First-principles data

Task: estimate the r2SCAN result for Ca2CN2H2 in P-3m1.
Answer: conventional cell volume (Z = 1) 97.94 Å³

Task: estimate the r2SCAN result for In4PtPd3 in No. 146.
Answer: unit-cell volume (hexagonal axes, Z = 3) 429.4 Å³